DFT results

[r2SCAN+U shifted to the HSE06 gap] monoclinic MgCrSi2O6 (space group C2/c, #15): onset of direct absorption at 1 per μm = 3.23 eV, computed onset above band gap = 0.07 eV, onset of direct absorption at 10 per μm = 6.97 eV, direct absorption at 589 nm = 0.00 per μm, efficiency of an ideal solar cell 0.5 μm thick by direct absorption = 1.8 %
[r2SCAN+rVV10] Cs2MnSiSe4 (space group Fddd): field gradient Vzz (Cs) = 8.24 ×10²¹ V/m², field gradient's asymmetry (Cs) = 0.49, quadrupole coupling size (Cs) = 0.683 MHz, highest NQR line (Cs) = 0.143 MHz, field gradient Vzz (Mn) = -1.92 ×10²¹ V/m², field gradient's asymmetry (Mn) = 0.21